First-principles data

Formula; Space group; System; Method; Remark; Result
C1 Cs2 I18 Zr7; R-3; -; DFT-HSE06; -; "calculated minimum direct band gap 0.42 eV; calculated band gap with SOC 0.33 eV; calculated direct band gap with SOC 0.42 eV"
C1 Cl4; I-42m; -; DFT (LDA); -; lowest zone-centre optic mode frequency (negative when imaginary) 54.15 cm^-1
O47 Pb16 Se1 Ti12 Zr4; I4mm; -; r2SCANh; -; "calculated band gap with SOC 2.71 eV; density 7.56 g/cm³; signed distance to the hull of all other phases (positive above) 55 meV/atom"
As1 Cu1 Mn1; P4/nmm; -2% equibiaxial strain in (001); DFT-r2SCAN; "not the ground state; doubtful: it relaxed to a cell whose proportions differ from the given one's by over 8%"; lowest zone-centre optic mode frequency (negative when imaginary) 67.35 cm^-1
La2ZnCoO6; R-3; -; r2SCAN+U; -; "me* in the ab plane 1.2 m_e; electron effective mass along c 2.0 m_e"
F4 Mn1; P21/c; -; DFT-HSE06; -; calculated minimum direct band gap 4.50 eV
Co2 Cu1 Ti3; P4/mmm; -1.5% equibiaxial strain in (001); EAM (force field); without LO-TO splitting; top zone-centre optical mode 278 cm^-1
CdZnGe2As4; I-4; holes; HSE06 + SOC; -; "thermoelectric power at 300 K and a carrier density of 1e+18 cm⁻³ 413 μV K⁻¹; thermoelectric power at 300 K and a carrier density of 1e+19 cm⁻³ 233 μV K⁻¹; thermoelectric power at 300 K and a carrier density of 1e+20 cm⁻³ 99 μV K⁻¹; thermoelectric power at 300 K and a carrier density of 1e+21 cm⁻³ 41 μV K⁻¹"
zinc-blende CuCl; F-43m; (100) surface, ending in half a plane of Cu over Cl, from the bulk band edges; DFT-r2SCAN; -; surface electron affinity 3.79 eV
Fe1 Sc1; Fd-3m; -; DFT-r2SCAN; -; "largest atom-resolved magnetic moment 2.71 μ_B; magnetisation μ0M 0.55 T; Fermi-level spin polarization magnitude 60 %; energy by which FM order is favored over the best competing order 74 meV per magnetic atom"
ordered In0.4Al0.6As; Cmc21; -; r2SCANh; -; net magnetic moment μ 0.00 Bohr magnetons per atom
zirconium (0001)/tantalum hemicarbide (01−11) interface; -; -; r2SCAN+rVV10; -; "work of separation W_sep 4.24 J m-2; Wad (capped at 2γ_metal) 3.90 J m-2; Young–Dupré contact angle 0 deg; interfacial distance 2.32 Å"
C12H12AgK5N2O22S4; P-1; -; r2SCAN+rVV10; -; "elastic constant C45 -3.8 GPa; elastic constant C46 1.1 GPa; elastic constant C56 -2.1 GPa"
C25H34O3; P1; -; r2SCAN+rVV10; -; "elastic constant C45 -2.5 GPa; elastic constant C46 1.4 GPa; elastic constant C56 -1.2 GPa"
B4 Ba1 Co4; P42/n; -; DFT-r2SCAN; -; "principal component of the electric field gradient at the barium site 26.2 ×10²¹ V/m²; barium electric field gradient (EFG) asymmetry parameter 0.00; magnitude of e²qQ/h at the Ba site 150 MHz; highest zero-field quadrupole resonance frequency of the Ba nuclei 74.9 MHz; principal component of the electric field gradient at the cobalt site -1.89 ×10²¹ V/m²; cobalt electric field gradient (EFG) asymmetry parameter 0.75"
NaScS2; R-3m; (11-20) surface, 7.4 Å film; HISS; -; surface ionization potential (IP) 6.18 eV
Mg1 Mn1 Se2; P-4m2; pressure: 3 GPa; DFT-HSE06; -; max. atomic spin moment ms 4.465 μ_B
Nb1 Pt3; P63/mmc; -; PBEsol+DMFT; -; "largest screened d-shell local moment in the paramagnetic phase 0.123 μ_B; maximum equal-time d-shell moment 1.710 μ_B; effective mass enhancement 1.058"
Co3 La2 O9 Sr1; C2/c; -; DFT-HSE06; -; calculated band-gap energy 0.22 eV
Si3As4; P-43m; light: lamp, lifetime: 1, gap: HSE06, bands: semilocal, shift: 0.21; HSE06, with r2SCAN's spin-orbit correction and a shift set by hand; with an input set by hand; calculated bandgap of the PV cell absorber 1.09 eV
Cu2 Ge1 Se4 Sr1; Ama2; strontium-on-copper antisite defect, in the growth environment that most promotes this defect; r2SCAN with HSE06 band edges; further charges may be stable; "formation energy E_f of the defect with charge +1 for a Fermi level at the top of the valence band 0.83 eV; formation energy E_f of the defect with charge -1 for a Fermi level at the top of the valence band 4.02 eV"
Ni1 P1 V1; Pnma; -; DFT-r2SCAN; -; "RMS atomic displacement (P, a axis, 298 K) 0.060 Å; root mean square displacement (RMSD) of P along the crystallographic b axis at 298 K 0.059 Å; √⟨u_c²⟩ of P at 298 K 0.062 Å"
Fe2 Pt2 V1; C2/m; -; PET-OMat-S (machine-learned potential); -; "arithmetic mean of the Voigt and Reuss shear moduli 62.91 GPa; polycrystalline Young's modulus (Hill) 166.1 GPa; polycrystalline Poisson's ratio ν (Hill average) 0.320; longitudinal sound velocity vl (polycrystalline) 4.196 km/s; aggregate shear-wave velocity VS 2.159 km/s; Debye temperature from elastic wave velocities 301.6 K"
H8 K1 N3; C2221; (1 0 0) surface plane, 2 H termination above 2 H, N, 2 H, 2 N, 2 H and 2 K, from the bulk band edges; DFT-HSE06; -; surface ionization potential (IP) 5.09 eV
Cd1 In1 P1 S1; R3m; phosphorus-on-sulfur antisite defect, in the growth environment that most promotes this defect; r2SCAN+rVV10 with HSE06 band edges; -; energy of defect formation with the Fermi level at the gap centre 0.57 eV
As4 Ba2 Cd1 Fe3; P4/nmm; -; DFT-PBEsol; -; "density 7.05 g/cm³; signed distance to the hull of all other phases (positive above) 48 meV/atom; D(EF) 0.38 per eV per atom"
Fe4 Mg1 Zr1; F-43m; -; r2SCAN + SOC; -; spin magnetization 1.07 T
Co4Ga3Al; P4/mmm; neutral Ga vacancy, site 1c at 0.5 0.5 0, Ga-rich; DFT-r2SCAN; ends as Co on Ga's site beside a vacancy of Co; "formation energy before relaxation 2.54 eV; Δμ_tot 2.7 μ_B"
Pb1 Sn2 Ta9; C2/m; -3.6% equibiaxial strain in (100); PET-OMAD-S (machine-learned potential); -; lowest zone-centre optic mode frequency (negative when imaginary) 68.60 cm^-1
Sc5 Se4 Sn1; I4/m; -; DFT-PBEsol; -; enthalpy of formation -1.46 eV/atom
B1 Cl4 K1; P21/m; -; r2SCAN+rVV10; -; "energy above the hull (EAH) 12 meV/atom; cohesive energy per atom 3.66 eV/atom; density 2.01 g/cm³"
InTaO4; C2/m; -; DFT-PBEsol; -; "lowest zone-centre optic mode frequency (negative when imaginary) 67.54 cm^-1; average κL at 300 K 6.280 W m⁻¹ K⁻¹; κl,avg (300 K, no isotope scattering) 6.284 W m⁻¹ K⁻¹"